First-principles data

* HgSn3 intermetallic [P63/mmc, hexagonal]: GGA-PBEsol cell volume (8 atoms) 204.4 Å³
* anatase TiO2 [I41/amd]: GFN1-xTB (tight binding) cell volume (Z = 4) 122.1 Å³, volume per atom 10.18 Å³
* Nb6Mo6Pb2SiGe [R3]: GGA-PBEsol cell volume (hexagonal axes) 794.9 Å³, number of atoms in the cell 48, volume per atom 16.56 Å³
* Ca4PbTe5 [I4/mmm]: HSE cell volume 659.5 Å³, number of formula units Z 2, volume per atom 32.97 Å³
* BaSr12 intermetallic [I4/m, tetragonal]: r²SCAN cell volume 1510 Å³, number of formula units Z 2
* Pb3GeTe4 [Pm-3m, cubic]: r²SCAN+rVV10 cell volume (8 atoms) 259.8 Å³
* Eu8(CN)(CN2)3I9 [P3m1, trigonal]: r²SCAN+rVV10 cell volume 738.1 Å³, number of formula units Z 1
* GeSi5C6 [P3m1, trigonal]: GFN1-xTB (tight binding) cell volume 137.4 Å³, number of atoms in the cell 12
* C13H17ClN4O4 [P21]: r²SCAN+rVV10 cell volume 680.9 Å³, number of formula units Z 2
* barium copper phosphide (BaCu4P2) [R-3m, rhombohedral]: r²SCAN+SOC cell volume (hexagonal axes, Z = 3) 348.6 Å³
* vanadium gallium oxide (V3GaO6) [R3, rhombohedral]: GGA-PBE cell volume (hexagonal axes) 629.9 Å³, number of formula units Z 3
* Pb2GeSiO8 [Cmm2]: SevenNet-l3i5 (machine-learned potential) cell volume 278.6 Å³, number of formula units Z 2, volume per atom 11.61 Å³
* YbHfO3 [Pm-3m]: GGA-PBE cell volume (Z = 1) 69.90 Å³, volume per atom 13.98 Å³
* tantalum selenide (TaSe) [R-3m, rhombohedral]: vdW-DF-cx cell volume (hexagonal axes, 12 atoms) 245.6 Å³
* titanium manganese lead silicide (TiMnPb2Si2) [C2/m, monoclinic]: GGA-PBEsol cell volume 229.7 Å³, number of atoms in the cell 12
* AgCdInPo3 [Cm, monoclinic]: r²SCAN cell volume 453.4 Å³, number of atoms in the cell 12, volume per atom 37.78 Å³
* rock-salt GaN [Fm-3m, cubic]: WC cell volume (8 atoms) 77.04 Å³
* Sr2CuO2Te [P4/mmm, tetragonal]: GGA-PBE cell volume (Z = 1) 120.5 Å³, volume per atom 20.08 Å³
* TiFe14Al intermetallic [Cmmm, orthorhombic]: r²SCAN cell volume (32 atoms) 384.3 Å³
* Cd2SSe [P-4m2, tetragonal]: Stillinger-Weber (force field) cell volume 104.9 Å³, number of formula units Z 1
* manganese zirconium sulfide (Mn2Zr3S8) [C2/m, monoclinic]: r²SCAN cell volume (Z = 2) 565.5 Å³
* CuAlO2 [R3m]: MACE-MPA-0 (machine-learned potential) cell volume (hexagonal axes, Z = 3) 138.8 Å³
* Ti2N2O [Cmc21]: PET-OMat-S (machine-learned potential) cell volume (20 atoms) 331.1 Å³
* MgLaNi2Zn2 intermetallic [P-3m1, trigonal]: rev-vdW-DF2 cell volume 105.8 Å³, number of formula units Z 1
* Pb4Te3Se [Pm-3m]: GFN1-xTB (tight binding) cell volume (8 atoms) 233.5 Å³
* CdI2-type CoBr2: rev-vdW-DF2 cell volume 70.94 Å³, number of atoms in the cell 3
* strontium cadmium copper oxide (SrCdCu4O6) [Pmm2, orthorhombic]: r²SCAN cell volume (Z = 1) 150.4 Å³, volume per atom 12.53 Å³
* MgBi2O6 [Cmmm]: SOGGA cell volume (Z = 4) 464.4 Å³, volume per atom 12.90 Å³
* GeTaCSn [Pmm2]: GGA-PBEsol cell volume (4 atoms) 76.90 Å³
* Ba2BO3Cl [P-3m1, trigonal]: GGA-PBEsol cell volume (14 atoms) 271.9 Å³
* Ti3Ge3Sb2S [Cmme, orthorhombic]: r²SCAN cell volume 643.7 Å³, number of formula units Z 4
* AlNO4 [P3221, trigonal]: SevenNet-l3i5 (machine-learned potential) cell volume 192.7 Å³, number of formula units Z 3, volume per atom 10.70 Å³